r2SCAN run on LaZnAl₂ (Pnma) finished: ħω_p = 3.58 eV, RMS Fermi velocity = 4.73 ×10⁵ m/s, ρ_0λ product = 19.3 ×10⁻¹⁶ Ω m², min. plasma freq. = 3.22 eV, maximum plasma energy ħω_p = 4.10 eV, best-axis ρλ = 15.1 ×10⁻¹⁶ Ω m²